Computed values

NiPdSi₂ (space group Pmc2₁) by r²SCAN => wavelength (dip in reflectance) 690 nm, reflectance (dip in reflectance) 46 %
NbRhZn (space group P6₃/mmc) by r²SCAN => wavelength (dip in reflectance) 700 nm, reflectance (dip in reflectance) 57 %
CaIr₂GaP (space group P4/nmm) by r²SCAN => wavelength (dip in reflectance) 530 nm, reflectance (dip in reflectance) 45 %
CaCo₂CP (space group Cmcm) by r²SCAN => wavelength (dip in reflectance) 510 nm, reflectance (dip in reflectance) 47 %
Y₂P (space group R-3m) by r²SCAN+rVV10 => wavelength (dip in reflectance) 570 nm, reflectance (dip in reflectance) 26 %
ordered Mg₀.₅Zn₀.₅Al₂ (space group Cmc2₁) by r²SCAN => wavelength (dip in reflectance) 720 nm, reflectance (dip in reflectance) 82 %
IrSn2 (space group Cmce) by r²SCAN => wavelength (dip in reflectance) 580 nm, reflectance (dip in reflectance) 40 %
ordered NiGa₀.₂₅Al₀.₇₅ (space group R3) by r²SCAN => wavelength (dip in reflectance) 630 nm, reflectance (dip in reflectance) 43 %
SrLaPd₅Ge₂ (space group P4/mmm) by r²SCAN => wavelength (dip in reflectance) 460 nm, reflectance (dip in reflectance) 41 %
Sr₂Ga₃Si (space group P-6m2) by r²SCAN => wavelength (dip in reflectance) 660 nm, reflectance (dip in reflectance) 33 %
Zr₃Mn₂Pd (space group P4/mmm) by r²SCAN => wavelength (dip in reflectance) 410 nm, reflectance (dip in reflectance) 40 %
LaPd₄Si₁₂ (space group Im-3) by r²SCAN => wavelength (dip in reflectance) 700 nm, reflectance (dip in reflectance) 50 %
Ca2Au3Zn4Al (space group P-4m2) by r²SCAN => wavelength (dip in reflectance) 700 nm, reflectance (dip in reflectance) 71 %
LuNiC₂ (space group Amm2) by r²SCAN => wavelength (dip in reflectance) 420 nm, reflectance (dip in reflectance) 32 %
ordered W₀.₅Mo₀.₅Rh (space group Pmm2) by r²SCAN => wavelength (dip in reflectance) 650 nm, reflectance (dip in reflectance) 56 %
VMn₂Ru (space group F-43m) by r²SCAN => wavelength (dip in reflectance) 700 nm, reflectance (dip in reflectance) 51 %
ScFe₅ (space group F-43m) by r²SCAN => wavelength (dip in reflectance) 500 nm, reflectance (dip in reflectance) 51 %
ScHCl (space group R-3m) by r²SCAN+rVV10 => wavelength (dip in reflectance) 520 nm, reflectance (dip in reflectance) 31 %
Y₃Au₂In₃ (space group P-62m) by r²SCAN => wavelength (dip in reflectance) 510 nm, reflectance (dip in reflectance) 46 %
Sr₂TlN (space group Cmcm) by r²SCAN+rVV10 => wavelength (dip in reflectance) 550 nm, reflectance (dip in reflectance) 34 %
ScCu₂Zn (space group P6₃/mmc) by r²SCAN => wavelength (dip in reflectance) 530 nm, reflectance (dip in reflectance) 43 %
Ti₄TaRh₅ (space group P4/mmm) by r²SCAN => wavelength (dip in reflectance) 480 nm, reflectance (dip in reflectance) 49 %